Computed values

We ran r2SCAN+rVV10 on TlCdTeCl [P3m1, No. 156] and found that its volume of the unit cell is 136.2 Å³ and its number of formula units Z is 1.

When CdHg2Zn5S8 [Pm] is calculated with PBE+D3(BJ), the unit-cell volume is 342.4 Å³, the number of formula units Z is 1 and the volume per atom is 21.40 Å³.